Calculated properties

Task: estimate the PET-MAD, harmonic, on a structure that the potential relaxed and DFT didn't result for the tungsten nickel phosphide WNi<sub>3</sub>P<sub>5</sub> [P2<sub>1</sub>/m].
Answer: lowest optical phonon at Γ (negative if imaginary) by a learned potential 25 cm⁻¹, highest phonon at Γ without the LO shift by a learned potential 439 cm⁻¹, lowest phonon among the waves that double the cell (negative if imaginary) by a learned potential 11 cm⁻¹, most imaginary phonon (negative, or 0 if there is none) by a learned potential 0 cm⁻¹, top of the phonon spectrum by a learned potential 440 cm⁻¹ and mean phonon frequency by a learned potential 257 cm⁻¹